| formula | space group | case | theory | donor transition level below the conduction band minimum [eV] | acceptor energy level E_A measured from the top of the valence band [eV] | deepest defect transition level, from the nearer of the VBM and CBM [eV] |
|---|---|---|---|---|---|---|
| 2H-SiC | P63mc | Ni on Si's site | r2SCAN, against HSE06's band edges | 2.44 | 1.15 | 1.15 |